| crystal | method | result |
|---|---|---|
| PdS2/GaSe heterobilayer | HSE06 with r2SCAN's spin-orbit shift | calculated bandgap of GaSe 2.983 eV; calculated bandgap of PdS2 2.214 eV |
| GeS on HfS2 | HSE06 with r2SCAN's spin-orbit shift | calculated bandgap of HfS2 2.007 eV; calculated bandgap of GeS 2.380 eV |
| MoSe2/PtTeS heterobilayer | HSE06 with r2SCAN's spin-orbit shift | calculated bandgap of PtTeS 1.23 eV; calculated bandgap of MoSe2 1.79 eV |